r2SCAN predicts that Be4BN2 (R-3m) has a unit-cell volume (hexagonal axes, 42 atoms) of 294.4 Å³.
r2SCAN+D4 predicts that Sr3N2 (C2/m) has a conventional cell volume of 632.3 Å³, a number of atoms in the cell of 30 and a volume per atom of 21.08 Å³.
MACE-MPA-0 (machine-learned potential) predicts that YAlO3 (R-3c) has a volume of the unit cell (hexagonal axes, Z = 6) of 311.3 Å³.
PET-MAD-S 1.6+D3(BJ) (machine-learned potential) gives Ca4TeSeF4 (Cmmm) a volume of the unit cell (20 atoms) of 367.2 Å³.
r2SCAN predicts that C36 ZrFe2 has a unit cell volume of 359.5 Å³, a number of atoms in the cell of 24 and a volume per atom of 14.98 Å³.
PBE predicts that K2AgVSe4 (Fddd) has a unit-cell volume (Z = 8) of 1932 Å³.
LDA gives WB4 (P63/mmc) a cell volume V of 80.20 Å³ and a number of formula units Z of 2.
PET-MAD-S 1.6+D3(BJ) (machine-learned potential) predicts that CsRb2InI6 (R3) has a unit cell volume (hexagonal axes, Z = 3) of 1483 Å³.
HSE06 predicts that Zr3Ga3Al2 (Pmmm) has a volume of the conventional unit cell (8 atoms) of 145.2 Å³.
N12 gives Mo3Co3Al2 (R32) a volume of the unit cell (hexagonal axes) of 315.3 Å³, a number of formula units Z of 3 and a volume per atom of 13.14 Å³.
PBEsol+D3(BJ) predicts that Li2HgSnS2Te2 (Fmm2) has a cell volume of 813.5 Å³, a number of atoms in the cell of 32 and a volume per atom of 25.42 Å³.
LDA predicts that Ca3In2O6 (I4/mmm) has a volume of the unit cell (Z = 2) of 310.3 Å³.
r2SCAN gives RbMn2AsPo (I4mm) a volume of the unit cell (10 atoms) of 289.3 Å³.
SevenNet-0 (machine-learned potential) gives shandite-type Rh3Pb2Se2 a unit cell volume (hexagonal axes, Z = 3) of 431.4 Å³ and a volume per atom of 20.54 Å³.
SevenNet-l3i5+D3(BJ) (machine-learned potential) predicts that KAgO2 (C2/c) has a cell volume V of 314.0 Å³, a number of atoms in the cell of 16 and a volume per atom of 19.62 Å³.
r2SCAN-L gives LaN2 (Fm-3m) a conventional cell volume of 199.0 Å³ and a number of atoms in the cell of 12.